{"formula": "chalcopyrite zinc tin antimonide", "case": "Sb 3d5/2", "xc": "HSE06", "binding energy from the valence band top [eV]": 525.05}
{"formula": "silver thiophosphate", "sg": "Pmn21, no. 31", "case": "P 2p, reference: CoP, in space group 62", "xc": "r2SCAN", "binding energy from the valence band top [eV]": 131.41, "binding energy shift [eV]": 1.91, "initial state part of the shift [eV]": 1.05, "screening part of the shift [eV]": 0.86}